DFT results

Calculations on Ca4SnS5 [I4] with r2SCAN yield a r.m.s. amplitude of thermal vibration of Ca along the c-axis at T = 298 K of 0.096 Å, a Ca RMS displacement ⊥ c at 298 K of 0.097 Å, a r.m.s. amplitude of thermal vibration of Sn along the c-axis at T = 298 K of 0.096 Å, a Sn RMS displacement ⊥ c at 298 K of 0.113 Å, a r.m.s. amplitude of thermal vibration of S along the c-axis at T = 298 K of 0.098 Å and a S RMS displacement ⊥ c at 298 K of 0.096 Å.

Calculations on the (112) surface of Mo2N [I41/amd] with RPBE yield an energy of adsorption of CO (GGA-RPBE) of -1.44 eV.

Calculations on Co2FeGe4 [No. 12] with r2SCAN yield an incompressibility of 125 GPa.

With r2SCAN, we obtain for Mg2ZrRh2 [Cmmm] a ρλ product along the least favorable axis of 33.4 ×10⁻¹⁶ Ω m².

Calculations on B on Sn's site in half-Heusler ZrNiSn [F-43m] (in the growth that favours it most) with r2SCAN with HSE06 band edges yield a defect formation energy of the +1 charge state for EF at the valence band edge of 3.64 eV, a defect formation energy of the 0 charge state for EF at the valence band edge of 3.39 eV and a defect formation energy of the -1 charge state for EF at the valence band edge of 3.42 eV.

Calculations on NZP-type RbTi2P3O12 (at 600 K) with r2SCAN yield a phonon frequency below which 50% of the heat is carried for a grain size of 100 nm of 164 cm⁻¹ and a phonon frequency below which 90% of the heat is carried for a grain size of 100 nm of 414 cm⁻¹.

With r2SCAN+rVV10 with HSE06 band edges, we obtain for the tetragonal CuGaSe2 (110)/tetragonal ZnGeP2 (110) interface (remark: not checked against measurements) a valence band discontinuity ΔEv (positive if higher in CuGaSe2) of -0.01 eV and a conduction band discontinuity ΔEc (positive if higher in CuGaSe2) of -0.51 eV.

With r2SCAN, we obtain for Li2BeH4 [P21/c] a hole eff. mass (9° from c) of 0.80 m_e, a hole eff. mass (9° from bc-plane normal) of 3.5 m_e and a mh* along b of 3.5 m_e.